Simulation summary

LaPd2SnBi (P4/nmm)
functional: r²SCAN
bare plasma frequency ω_pl: 4.56 eV
√⟨v_F²⟩: 6.95 ×10⁵ m/s
ρλ: 16.9 ×10⁻¹⁶ Ω m²
minimum plasma frequency: 3.88 eV
largest intraband plasma frequency: 4.87 eV
ρλ product along the best axis: 14.5 ×10⁻¹⁶ Ω m²